Calculated properties

| compound | symmetry | case | functional | result |
|---|---|---|---|---|
| Ag2SnGeS4 | Pmn21 | - | r2SCAN + SOC | undoped Seebeck coefficient with scattering by density of states (900 K) 328 μV/K |
| Ge5Se6 | C2/m | - | MACE-MPA-0 (machine-learned potential) | bulk modulus 28 GPa |
| PdSi₃P₂ | P1, no. 1 | holes | HSE06 + SOC | Seebeck coefficient at 900 K (doping 1e+19 per cm³) 189 μV/K; Seebeck coefficient at 900 K (doping 1e+20 per cm³) 256 μV/K; Seebeck coefficient at 900 K (doping 1e+21 per cm³) 109 μV/K |
| Zr4PtZn | Cmmm | - | TM | density of states within about 0.2 eV of the Fermi level 0.735 states/eV per atom |
| LaYbSe₃ | Cmcm, no. 63 | - | r2SCAN+rVV10 | permittivity at 633 nm (ε1) 7.4; permittivity at 633 nm (ε2) 1.4 |
| Zr2Pd9In | P4/mmm | - | r²SCAN | interband ε2 (0.5 eV) 23; interband ε2 (0.75 eV) 18; interband ε2 (1 eV) 17; interband ε2 (1.25 eV) 19; interband ε2 (1.5 eV) 29; interband ε2 (2 eV) 39 |
| Zn3BeO4 | I-42m | - | r²SCAN | refractive indices for light polarised (across c) 1.973; refractive indices for light polarised (along c) 1.972 |
| SrTaO₂N | Cc, no. 9 | temp. 300 K | r²SCAN | lattice thermal conductivity 4.5 W/(m K); isotopically pure lattice thermal conductivity 4.5 W/(m K); lattice thermal conductivity in 100 nm grains 3.8 W/(m K); lattice thermal diffusivity 1.8 mm²/s; isochoric heat capacity 2.51 MJ/(m³ K); heat capacity weighted anharmonic linewidth percent of frequency 2.5 |